{"compound": "monoclinic CrMo7O48Rb7Sb8Tl", "space_group": "Cm", "method": "r²SCAN", "conventional cell volume (144 atoms) [Å³]": 2195}
{"compound": "tetragonal Ir8Sb8Sc4TaV3", "space_group": "P-4", "method": "r²SCAN", "conventional cell volume (24 atoms) [Å³]": 473.3, "volume per atom [Å³]": 19.72}
{"compound": "trigonal cobalt antimonate", "space_group": "P-31m", "method": "r2SCAN+U", "conventional cell volume [Å³]": 104.7, "number of atoms in the cell": 9}
{"compound": "orthorhombic MoV", "space_group": "Cmmm", "method": "PBEsol", "conventional cell volume [Å³]": 56.49, "number of atoms in the cell": 4, "volume per atom [Å³]": 14.12}
{"compound": "tetragonal GeNi4P3Y2", "space_group": "P4mm", "method": "r²SCAN", "conventional cell volume (Z = 1) [Å³]": 143.9}
{"compound": "MnGaAlSe4", "space_group": "I-4", "method": "r2SCAN+rVV10", "conventional cell volume [Å³]": 345.7, "number of formula units Z": 2}
{"compound": "orthorhombic BCoLaNi2", "space_group": "Imma", "method": "PBE", "conventional cell volume (Z = 4) [Å³]": 287.4}
{"compound": "Sc3Y4BN8", "space_group": "P3m1", "method": "PBEsol", "conventional cell volume [Å³]": 240.0, "number of formula units Z": 1, "volume per atom [Å³]": 15.00}